DFT results

| formula | space group | system | theory | remark | result |
|---|---|---|---|---|---|
| CaRuAl11 | C2/m, #12 | - | r2SCAN | - | optical reflectivity R at 450 nm 69 %; optical reflectivity R at 550 nm 69 %; optical reflectivity R at 633 nm 70 %; optical reflectivity R at 650 nm 70 % |
| Li8Ba3Ca3Si4N12 | P2, #3 | - | r²SCAN+U ΔSCF, scaled to measurement | - | estimated E_abs (Ce³⁺, lowest 4f→5d) 2.13 eV |
| Sr2La2CuMnO8 | P4/mmm | - | HSE06 | - | calculated VBM–CBM gap 0.00 eV |
| hexagonal molybdenum ditelluride (0001)/SrAgP(10-10) | - | - | r²SCAN+rVV10 | - | interfacial work of separation 0.40 J/m2; closest atomic contact across the interface 2.88 Å; interface dipole 0.44 eV |
| NpSeI | Pmmn, #59 | - | r²SCAN+rVV10 | - | hole effective mass along the a axis 0.56 m_0; b-axis hole mass mh,b 6.3 m_0 |
| ZnAlNOF6 | Imma | (103) surface | r²SCAN+rVV10 | perhaps lowered by a distortion | γ_surf 0.47 J/m2 |
| Ni2PtSi | I4/mcm | - | r2SCAN | metallic, and in good metals electrons carry most of the heat | carrier thermal conductivity at 300 K according to the Wiedemann–Franz law 44 W/(m·K); Pugh ratio (K/G) 2.56; longitudinal wave speed cL 5.45 km/s; transverse acoustic velocity 2.76 km/s; average sound velocity 3.10 km/s; Debye temperature TD 403 K; amorphous limit of the lattice thermal conductivity 1.2 W/(m·K) |
| Hf3Ni2CuAl3 | P-62m, #189 | - | r2SCAN | - | mean imaginary dielectric constant ε₂ due to interband transitions at wavelengths of 800 to 2500 nm 36 |
| HfTiFeIr | F-43m, #216 | - | r2SCAN | - | 5d orbital population per Ir atom (occupied states) 7.9; normalized first moment of the occupied Ir 5d projected density of states about EF -3.86 eV |
| Ni8Ga2P | Immm, #71 | - | r2SCAN | - | ε2^inter(3 eV) 9.2; ε2^inter(5 eV) 7.4 |
| trigonal lutetium(III) hydride | - | (0001) surface, terminated by 3 H over H | r2SCAN | - | tensile surface stress τ averaged over in-plane directions 1.6 N/m |
| strontium carbodiimide | C2/m, #12 | - | r²SCANh | - | calculated minimum direct energy gap 5.42 eV; crystallographic density Dx 3.21 g cm⁻³ |